huntite-type ErFe₃(BO₃)₄ (#155)
functional: PBEsol+DMFT at 600 K
remark: 4f levels left out
magnetic ions' share of the states at the poorer edge of that gap: 46 %